PBEsol run on Rb₂SbNbO₆ (space group Fm3̄m) finished: unit-cell volume (Z = 4) = 520.6 Å³
PET-OMat-S (machine-learned potential) run on ScPd₂ intermetallic (space group Fd3̄m) finished: unit-cell volume (Z = 8) = 421.3 Å³
RPBE run on iron germanide (Fe₂Ge₃) (space group P4̄c2) finished: unit-cell volume = 284.0 Å³, number of atoms in the cell = 20
r2SCAN+rVV10 run on magnesium zinc beryllium sulfide (MgZn₂BeS₄) (space group I4̄2m) finished: unit-cell volume (16 atoms) = 298.6 Å³